First-principles data

We ran GGA-PBEsol on Ti2VMoSi4 [Pmm2] and found that its conventional cell volume is 112.7 Å³ and its number of atoms in the cell is 8.
When Nb2WAu2 [I4/mmm] is calculated with LAK, the conventional cell volume (10 atoms) is 180.6 Å³ and the volume per atom is 18.06 Å³.